Calculated properties

With r2SCAN with HSE06's shift, we obtain for glassy ZnO–Ga2O3–MgO (58.6 mol% ZnO, 14.9 mol% Ga2O3, 26.4 mol% MgO) (remark: a learned potential made the glass) a refractive index n at λ = 633 nm of 1.910. With r2SCAN with HSE06's shift, we obtain for glassy In2O3–ZnO–Ga2O3–SnO2 (52.4 mol% In2O3, 29 mol% ZnO, 8.9 mol% Ga2O3, 9.7 mol% SnO2) (remark: a learned potential made the glass) a refractive index n at λ = 633 nm of 2.127. With r2SCAN with HSE06's shift, we obtain for glassy ZnO-SnO2 (molar ratio 55:45) (remark: a learned potential made the glass) a refractive index n at λ = 633 nm of 2.077. With r2SCAN with HSE06's shift, we obtain for amorphous In50Sn50 oxide (remark: a learned potential made the glass) a refractive index n at λ = 633 nm of 2.126.